{"formula": "Zn3CdO4", "sg": "P3m1, no. 156", "xc": "GW (G₀W₀@r2SCAN)", "QP weight at the VBM": 0.72, "quasi-particle pole strength at the conduction band bottom": 0.79}
{"formula": "V2NiTe2O10", "sg": "P-1, no. 2", "xc": "GW (G₀W₀@r2SCAN)", "QP weight at the VBM": 0.70, "quasi-particle pole strength at the conduction band bottom": 0.70}
{"formula": "ErCuS2", "sg": "Pnma", "xc": "GW (G₀W₀@r2SCAN)", "QP weight at the VBM": 0.72, "quasi-particle pole strength at the conduction band bottom": 0.79}
{"formula": "In3CuSb2Te2", "sg": "P-4m2, no. 115", "xc": "GW (G₀W₀@HSE06)", "QP weight at the VBM": 0.74, "quasi-particle pole strength at the conduction band bottom": 0.77}
{"formula": "chalcopyrite copper indium ditelluride", "xc": "GW (G₀W₀@r2SCAN)", "QP weight at the VBM": 0.71, "quasi-particle pole strength at the conduction band bottom": 0.75}